Computed values

Formula & Symmetry & Case & Theory & Remark & Total magnetic moment per atom [μ_B/atom] \\
\hline
CuV$_{2}$Te$_{4}$ & C2/m & - & HSE12 & - & 0.53 \\
zinc-blende ZnPo & - & - & r2SCAN+rVV10 & - & 0.00 \\
lithium vanadium disulfide & P$\bar{3}$m1 & - & r2SCAN & - & 0.00 \\
Mn$_{2}$C & I4/mcm & - & HSE06 & doubtful: it relaxed to a cell whose proportions differ from the given one's by over 8% & 2.31 \\
potassium manganese chloride & Pm$\bar{3}$m & -3% biaxial strain in the (111) plane & r2SCAN+rVV10 & - & 0.00 \\
MnFe$_{2}$Pd$_{2}$Ni$_{7}$ & Pmm2 & - & vdW-DF & - & 1.19 \\
Rh4Zn3Sb & Im-3m & - & r2SCAN & - & 0.00 \\
CuSc$_{5}$Hf$_{2}$Ta$_{8}$O$_{32}$ & P2 & - & HSE06 & - & 0.00 \\